formula & symmetry & system & method & remark & result & lab value \\
\hline
orthorhombic ZnV3O8 & #45 & - & r²SCAN+U & - & n(Zn 3d) per atom summed over filled states 9.9; VBM-referenced center of mass of the occupied Zn 3d partial DOS -5.29 eV; n(V 3d) per atom summed over filled states 2.9; VBM-referenced center of mass of the occupied V 3d partial DOS -4.28 eV; n(O 2p) per atom summed over filled states 4.8; VBM-referenced center of mass of the occupied O 2p partial DOS -3.79 eV & - \\
cristobalite-type boron arsenate & - & - & r²SCAN & - & density ρ 3.63 g cm⁻³; signed distance to the hull of all other phases (positive above) -60 meV atom⁻¹; energy of cohesion 5.23 eV atom⁻¹ & density = 3.64 g/cm³ \\
CuZnAuF6 & C2/c & - & r²SCAN & - & average Bader volume of Cu 9.1 Å³; average Bader volume of Zn 8.7 Å³; average Bader volume of Au 19.6 Å³; average Bader volume of F 13.6 Å³ & - \\
Ru2RhNiAl4 & Pmm2 & -3% uniaxial strain along [100] & vdW-DF2 & - & volume per atom 13.7 Å³ per atom & - \\
monoclinic MnPt2Cu6 & #12 & - & r²SCAN & - & main component Vzz of the EFG tensor at Mn 4.12 ×10²¹ V/m²; EFG asymmetry parameter η at the Mn site 0.03; absolute value of eQV_zz/h at the manganese nucleus 32.9 MHz; highest pure quadrupole resonance frequency of manganese 9.86 MHz & - \\
monoclinic Zr2Ta3Si4(010) surface & #14 & d_slab = 6.8 Å & r²SCAN+SOC & - & theoretical energy gap 0.00 eV & - \\
amorphous 74SiO2-26CaO (mol%) & - & - & r²SCAN & a learned potential made the glass & εs 5.758 & - \\
monoclinic ScZrFeGe2 & #12 & - & WC & - & electronic density of states near the Fermi level (within about 0.2 eV) 0.716 states/eV per atom & - \\
tetragonal MnFe3AlB4 & #105 & - & r²SCAN & - & enthalpy of formation -0.30 eV atom⁻¹ & - \\
monoclinic K2H4TeO6 & #15 & - & r²SCAN+rVV10 & - & average Bader charge of K 0.88 e; average Bader charge of H 0.62 e; average Bader charge of Te 3.41 e; average Bader charge of O -1.28 e & - \\
rhombohedral MgIn2Se2S2 & #166 & - & r²SCAN+rVV10 & - & main component Vzz of the EFG tensor at Mg 0.41 ×10²¹ V/m²; EFG asymmetry parameter η at the Mg site 0.00; absolute value of eQV_zz/h at the magnesium nucleus 1.98 MHz; highest pure quadrupole resonance frequency of magnesium 0.593 MHz; main component Vzz of the EFG tensor at In -12.3 ×10²¹ V/m²; EFG asymmetry parameter η at the In site 0.00 & - \\
Y3Mg3Pd2Ga & P-62m & - & r²SCAN & - & spectral position of the reflectivity minimum 420 nm; reflectivity at the dip 50 % & - \\